Simulation summary

Formula & Symmetry & Functional & Remark & Total magnetic moment [μB per formula unit] \\
\hline
CaZn3O4 & Pmn21 & r²SCAN & - & 0.00 \\
S4VW2 & C2/m, No. 12 & r²SCAN & another spin order may be lower & 3.00 \\
IrAu7Zn8Sn8 & P-42m & r²SCAN & - & 0.00 \\
half-Heusler CoSbTa & - & GGA-PBE & - & 0.00 \\
DyWN3 & Pna21 & r²SCAN & 4f moments left out & 0.00 \\
Cu4S5Si & I-4, No. 82 & r²SCAN & - & 0.00 \\
Au2Mn3PtSb3 & P3m1, No. 156 & GGA-PBEsol & another spin order may be lower & 13.70 \\
LaGdO2 & R-3m & r²SCAN & - & 0.00 \\
Ba4Ir2O9 & P-3m1, No. 164 & r²SCAN & the magnetic order is undecided & 4.00 \\
Hg2Se3S & P21 & r2SCAN+rVV10 & - & 0.00 \\
PbFCl-type gadolinium oxychloride & - & r2SCAN+rVV10 & - & 0.00 \\
Ge8Ru15Ti9 & P4_2/nnm, No. 134 & r²SCAN & the magnetic order is undecided & 0.00 \\
K8O6Pa & R-3, No. 148 & r2SCAN+rVV10 & - & 0.00 \\
Pa2PuS6 & C2/m, No. 12 & r2SCAN+rVV10 & - & 6.00 \\
PtRb2Te2 & Immm, No. 71 & r2SCAN+rVV10 & - & 0.00 \\
BrIrTe & C2/m, No. 12 & optB86b-vdW & - & 0.00 \\
Ti9Zn3Ga2C4 & P-6m2 & r²SCAN & the magnetic order is undecided & 1.31 \\
MnWSiS6 & P21/c & r2SCAN+rVV10 & - & 0.00 \\
Fr2KCrH6 & Fm-3m & r²SCAN & - & 0.00 \\
HgTh & P4/mmm, No. 123 & r²SCAN & - & 0.00 \\
Bi2Sb2Y5 & Cmce, No. 64 & r2SCAN+rVV10 & - & 2.50 \\
Al3FeHf3Pt2 & P-62m, No. 189 & HSE & another spin order may be lower & 1.20 \\
PSb3Zr5 & P6_3/mcm, No. 193 & r²SCAN & - & 0.00 \\
LaO12Sc4Y3 & Pm, No. 6 & HSE & - & 0.00 \\
Cu4ScSn & F-43m, No. 216 & r²SCAN & - & 0.00 \\
Zr5Fe4Co & P4/mmm & r2SCAN+rVV10 & other calculations of this phase find no net moment & 3.61 \\
ThS & Fm-3m & r2SCAN+rVV10 & - & 0.00 \\
FeNiP4 & P2_1, No. 4 & r2SCAN+rVV10 & - & 0.00 \\
Mn3MoS8 & R-3m, No. 166 & HSE & another spin order may be lower & 11.00 \\
SrCu2O2 & I41/amd & r2SCAN+rVV10 & - & 0.00 \\
CePaSe4 & P4/mmm, No. 123 & r2SCAN+rVV10 & - & 1.00 \\
Fe3ScSiTi & P6_3mc, No. 186 & r²SCAN & - & 4.13 \\